{"compound": "monoclinic Hf₃Mn₂Si₄", "space_group": "C2/m", "method": "r2SCAN meta-GGA", "distance to the convex hull [meV atom⁻¹]": 110, "cohesion energy [eV per atom]": 5.51, "N(EF) [per eV per atom]": 0.49, "bare linear specific-heat coefficient γb [mJ/(mol K²)]": 10.35, "theoretical density [g/cm^3]": 8.92, "formation energy E_f calculated with spin–orbit coupling (SOC) [eV per atom]": -0.595}
{"compound": "orthorhombic Ga₂Ti", "space_group": "Cmmm", "method": "r2SCAN meta-GGA", "distance to the convex hull [meV atom⁻¹]": 0.0, "cohesion energy [eV per atom]": 3.93, "N(EF) [per eV per atom]": 0.35, "bare linear specific-heat coefficient γb [mJ/(mol K²)]": 2.49, "theoretical density [g/cm^3]": 6.72}